[r2SCAN+rVV10] C₃H₃N₇O₃ (space group P1̄): energy above hull = 579 meV/atom, cohesive energy = 4.48 eV/atom, density = 1.84 g/cm³
[r2SCAN+rVV10] C₁₆H₁₁ClN₂O₄ (space group P1̄): energy above hull = 347 meV/atom, cohesive energy = 5.19 eV/atom, density = 1.64 g/cm³